perovskite lanthanum indium oxide by r2SCAN => percent change of axes for 1 percent of volume (a) 0.29, percent change of axes for 1 percent of volume (b) 0.41, percent change of axes for 1 percent of volume (c) 0.30
La3MnGaS7 (lanthanum manganese gallium sulfide) (P6_3, No. 173) by r2SCAN => percent change of axes for 1 percent of volume (a) 0.23, percent change of axes for 1 percent of volume (c) 0.54
intermetallic PrCuAl3 (I4mm, No. 107) by r2SCAN => percent change of axes for 1 percent of volume (a) 0.33, percent change of axes for 1 percent of volume (c) 0.33
MgB (magnesium boride) (R-3m, No. 166) by r2SCAN+rVV10 (remark: In frozen waves, with the same functional and other k-points, the mode nearest to the one at 530 cm⁻¹ lies at 558, so that frequency is doubtful) => percent change of axes for 1 percent of volume (a) 0.27, percent change of axes for 1 percent of volume (c) 0.46
Ta5GeB2 (I4/mcm, No. 140) by r2SCAN => percent change of axes for 1 percent of volume (a) 0.32, percent change of axes for 1 percent of volume (c) 0.36
silicon monotelluride (SiTe) (Cmc2_1, No. 36) by r2SCAN+rVV10 => percent change of axes for 1 percent of volume (a) 0.05, percent change of axes for 1 percent of volume (b) 0.77, percent change of axes for 1 percent of volume (c) 0.18
Zn4BeS5 (I-4m2) by r2SCAN => percent change of axes for 1 percent of volume (a) 0.35, percent change of axes for 1 percent of volume (c) 0.30
D1a WNi4 by r2SCAN => percent change of axes for 1 percent of volume (a) 0.35, percent change of axes for 1 percent of volume (c) 0.31
LiCoAs (lithium cobalt arsenide) (P4/nmm, No. 129) by r2SCAN (remark: In frozen waves, with the same functional and other k-points, the mode nearest to the one at 290 cm⁻¹ lies at 277, so that frequency is doubtful) => percent change of axes for 1 percent of volume (a) 0.30, percent change of axes for 1 percent of volume (c) 0.39
La5Nb2O12 (lanthanum niobium oxide) (C2/m, No. 12) by r2SCAN => percent change of axes for 1 percent of volume (a) 0.28, percent change of axes for 1 percent of volume (b) 0.34, percent change of axes for 1 percent of volume (c) 0.39
GeTe2 (I-42d) by r2SCAN+rVV10 => percent change of axes for 1 percent of volume (a) 0.90, percent change of axes for 1 percent of volume (c) -0.81
Ga7S10 (gallium sulfide) (R32, No. 155) by r2SCAN => percent change of axes for 1 percent of volume (a) 0.39, percent change of axes for 1 percent of volume (c) 0.22